Simulation summary

SnGe5Te6 [P2/m]; PET-OMat-S (machine-learned potential); volume of the unit cell (12 atoms) 336.6 Å³
LaMo3N5 [P21]; r2SCAN; volume of the unit cell (Z = 4) 442.1 Å³